Calculated properties

[r2SCAN meta-GGA] OsB2 (P63/mmc): net magnetic moment = 0.00 μB per formula unit
[r2SCAN meta-GGA] BaPt₄ (#166): net magnetic moment = 0.00 μB per formula unit
[r2SCAN meta-GGA] Mg4Ag3AuSb4 (I-4c2): net magnetic moment = 0.00 μB per formula unit
[DFT (PBE)] Co₂MnPt (#47) (remark: not the ground state): net magnetic moment = 3.46 μB per formula unit
[r2SCAN meta-GGA] K₂N₂O₅ (#2): net magnetic moment = 0.00 μB per formula unit
[r2SCAN meta-GGA] MoCrP2 (Pmn21): net magnetic moment = 0.00 μB per formula unit
[r2SCAN meta-GGA] AlNiO₂ (#194): net magnetic moment = 0.00 μB per formula unit
[r2SCAN+D4] BiI₃ (#63): net magnetic moment = 0.00 μB per formula unit
[r2SCAN meta-GGA] CsCl-type HgLa: net magnetic moment = 0.4 μB per formula unit
[r2SCAN meta-GGA] Pb2V3O8 (C2/m) (remark: another spin order may be lower): net magnetic moment = 3.00 μB per formula unit
[r2SCAN meta-GGA] AuNa₈O₁₆Sc₇ (#12): net magnetic moment = 0.00 μB per formula unit
[r2SCAN+rVV10] O₄RuTa (#109): net magnetic moment = 1.00 μB per formula unit